Simulation summary

According to PET-MAD-S 1.6+D3(BJ) (machine-learned potential), PSF3 (Pmn21) (at 1.5 GPa) has a lowest zone-centre optic mode frequency (negative when imaginary) of 57.54 cm-1. According to rVV10, F (R-3m) has a lowest zone-centre optic mode frequency (negative when imaginary) of 58.49 cm-1. According to r2SCAN, BaHN (I4mm) has a lowest zone-centre optic mode frequency (negative when imaginary) of 163.1 cm-1, a ⟨ε∞⟩ of 4.519, a mean long-wavelength refractive index of 2.126 and a birefringence Δn (ne − no) of -0.093. According to WC, the Sr-In compound Sr3In4 (Immm) (remark: doubtful: it relaxed to a cell whose proportions differ from the given one's by over 8%) has a lowest zone-centre optic mode frequency (negative when imaginary) of 37.78 cm-1. At the PBEsol level, Hf3PbO8 (Immm) shows a lowest zone-centre optic mode frequency (negative when imaginary) of 53.59 cm-1, a ⟨ε∞⟩ of 5.334 and a mean long-wavelength refractive index of 2.309. At the r2SCAN level, Ga4In2PSb5 (P3m1) (+1.2% (11-20) biaxial strain) shows a lowest zone-centre optic mode frequency (negative when imaginary) of 27.33 cm-1. At the LDA level, TlAsSe2 (R3m) shows a lowest zone-centre optic mode frequency (negative when imaginary) of 52.65 cm-1. At the PBEsol level, the Mo-Pt-Ni compound MoPtNi2 (Pmm2) shows a lowest zone-centre optic mode frequency (negative when imaginary) of 119.9 cm-1 and an electron mean free path at room temperature of 6.683 nm. According to SevenNet-l3i5 (machine-learned potential), the Co-Zn compound CoZn5 (R32) has a lowest zone-centre optic mode frequency (negative when imaginary) of 87.83 cm-1. According to PBEsol, the Zr-Ir-Fe-Co compound Zr3Ir6Fe2Co (C2/m) has a lowest zone-centre optic mode frequency (negative when imaginary) of 82.98 cm-1. At the PBEsol level, Ga2AlP2As (I-4m2) (under 4 GPa) shows a lowest zone-centre optic mode frequency (negative when imaginary) of 77.30 cm-1, an average κL at room temperature of 30.33 W/(m K), a κL perpendicular to c at room temperature of 33.15 W/(m K) and a directionally averaged lattice thermal conductivity at room temperature without isotope scattering of 30.78 W/(m K). According to PET-OMat-S (machine-learned potential), Hf4AsSnN2 (P-6m2) has a lowest zone-centre optic mode frequency (negative when imaginary) of 66.57 cm-1.